formula, symmetry, case, functional, result
monoclinic SrSnP2O8, "C2/m, no. 12", -, r²SCAN, effective mass of electrons 0.63 m_0
rhombohedral intermetallic Mg2Ir3Ga, "R-3m, no. 166", on the lattice of Mg2Co3Ga, HSE, incompressibility 235 GPa
monoclinic rubidium uranium bromide (RbUBr4), "C2/c, no. 15", -, r²SCAN+U shifted to the HSE06 gap, direct absorption onset at α = 10 μm⁻¹ 0.60 eV
monoclinic Y4ZnPSe2, "P2/m, no. 10", -, r²SCAN, average partial charge on yttrium by Bader partitioning 1.72 e; average partial charge on zinc by Bader partitioning -1.78 e; average partial charge on phosphorus by Bader partitioning -2.03 e; average partial charge on selenium by Bader partitioning -1.52 e
manganese aluminum oxide spinel, "Fd-3m, no. 227", -, r²SCAN+U, mean force-constant self-term for Mn 212 N/m; mean force-constant self-term for Al 309 N/m; mean force-constant self-term for O 263 N/m
rhombohedral Na4Zr2Si3O12, "R-3c, no. 167", -, r²SCAN, bulk-to-shear modulus ratio 1.65; longitudinal elastic wave velocity (v_l) 7.39 km s⁻¹; S-wave velocity V_S 4.28 km s⁻¹; Debye velocity 4.75 km s⁻¹; Debye temperature 603 K; minimum lattice contribution to the thermal conductivity 1.6 W/mK
MgZn2N2, P-3m1, -, r²SCAN, "single-axis rms displacement u_rms (Mg, 0 K) 0.058 Å; single-axis rms displacement u_rms (Zn, 0 K) 0.044 Å; single-axis rms displacement u_rms (N, 0 K) 0.057 Å"
monoclinic intermetallic IrAgZn4, "C2/m, no. 12", -, r²SCAN, distance between nearest zinc atoms 2.58 Å; shortest Ir–Zn bond length 2.61 Å; shortest Ag–Zn bond length 2.73 Å
tetragonal barium indium oxide (Ba3In2O6), "I4/mmm, no. 139", Mg_{In}, r²SCAN with HSE06 band edges, (0/-1) acceptor level above the valence band 0.68 eV; (0/-1) acceptor level below the conduction band 1.42 eV
orthorhombic intermetallic V4W3Mo, "Pmmm, no. 47", -, r²SCAN, ⟨ε_2^inter⟩ (800–2500 nm) 28
monoclinic intermetallic Ca2NiGa3, "Cm, no. 8", -, r²SCAN, ρλ along the worst axis 33.9 ×10⁻¹⁶ Ω m²
rhombohedral sodium titanium selenide (NaTiSe2), "R-3m, no. 166", -, r²SCAN, enthalpy of formation -1.40 eV/atom